Computed values

C5H10Cl3MoO2 (#2) was studied in r2SCAN+rVV10, where its bulk modulus divided by modulus of rigidity equals 1.89, its longitudinal elastic wave velocity (v_l) equals 3.11 km s⁻¹, its speed of sound (transverse waves) equals 1.73 km s⁻¹, its average speed of sound equals 1.93 km s⁻¹, its Debye characteristic temperature equals 253 K and its κ_min equals 0.71 W/m·K.
Ni3Pd5 (#123) was studied in r2SCAN (remark: metallic, and in good metals electrons carry most of the heat), where its bulk modulus divided by modulus of rigidity equals 2.61, its longitudinal elastic wave velocity (v_l) equals 5.10 km s⁻¹, its speed of sound (transverse waves) equals 2.57 km s⁻¹, its average speed of sound equals 2.88 km s⁻¹, its Debye characteristic temperature equals 360 K and its κ_min equals 1.0 W/m·K.
Within r2SCAN, TaNiPt2 (#59) (remark: metallic, and in good metals electrons carry most of the heat) is found to have a bulk modulus divided by modulus of rigidity of 2.72, a longitudinal elastic wave velocity (v_l) of 4.73 km s⁻¹, a speed of sound (transverse waves) of 2.35 km s⁻¹, an average speed of sound of 2.64 km s⁻¹, a Debye characteristic temperature of 322 K and a κ_min of 0.88 W/m·K.
Ca2Ag3InGa4 (#115) was studied in r2SCAN (remark: metallic, and in good metals electrons carry most of the heat), where its bulk modulus divided by modulus of rigidity equals 3.04, its longitudinal elastic wave velocity (v_l) equals 3.85 km s⁻¹, its speed of sound (transverse waves) equals 1.84 km s⁻¹, its average speed of sound equals 2.07 km s⁻¹, its Debye characteristic temperature equals 223 K and its κ_min equals 0.55 W/m·K.